Computed values

1. Pd5B2 in C2/c, #15: DFT-r2SCAN principal component of the electric field gradient at the boron site 0.55 ×10²¹ V/m², B quadrupolar asymmetry parameter η_Q 0.48, magnitude of C_Q(B) 0.541 MHz, maximum boron nuclear quadrupole resonance (NQR) frequency 0.281 MHz
2. MgCdO2 in R3m: EV93 (remark: doubtful) direction-averaged hole mass m_h (harmonic mean) 0.876 m₀
3. SrBaLi2P2 in Imm2, #44: DFT (LDA) mean atomic volume 22.6 Å³ per atom
4. Cr2GaC in P63/mmc, dilute O solute on C's site: DFT-r2SCAN enthalpy of dissolution per solute atom at saturation 1.61 eV, volume change ΔV 0.9 Å³ per solute atom